Task: estimate the BLYP+U result for MgVPO6 [Cm].
Answer: unit cell volume (Z = 2) 234.9 Å³

Task: estimate the PET-OMAD-S (machine-learned potential) result for Cu2AgZn [Pm, No. 6].
Answer: unit cell volume 53.00 Å³, number of atoms in the cell 4 and volume per atom 13.25 Å³

Q: What does WC give for Sr4Ag [Fmmm, No. 69]?
A: The unit cell volume (20 atoms) is 787.1 Å³.

Task: estimate the OFR2 result for ScInPbCl6 [P312, No. 149].
Answer: unit cell volume 271.1 Å³ and number of atoms in the cell 9

Task: estimate the GGA-PBE result for Mg2Mn2As [Fmm2].
Answer: unit cell volume 360.2 Å³ and number of atoms in the cell 20

Task: estimate the BEEF-vdW result for BaAgCuSe2 [Cmme, No. 67].
Answer: unit cell volume 512.1 Å³ and number of formula units Z 4

Q: What does EAM (force field) give for TiTa7 [P4/mmm, No. 123]?
A: The unit cell volume (Z = 1) is 143.7 Å³.

Task: estimate the BLYP result for La3In2 [Immm, No. 71] (remark: doubtful: it relaxed to a cell whose proportions differ from the given one's by over 8%).
Answer: unit cell volume 354.2 Å³ and number of formula units Z 2